Simulation summary

compound & space group & system & method & temperature coefficient of the phonon-limited resistivity at 300 K (r2SCAN, with any spin-orbit correction) [% per K] \\
\hline
orthorhombic LiSn$_{2}$Te$_{3}$ & Immm & - & Ziman's formula (on r2SCAN's electron-phonon coupling, with PBEsol's spin-orbit correction) & 0.342 \\
trigonal Hf$_{4}$ZrAl$_{3}$C$_{7}$ & P3m1 & spin-orbit: if heavy & Ziman's formula (on r2SCAN's electron-phonon coupling, with PBEsol's spin-orbit correction) & 0.475 \\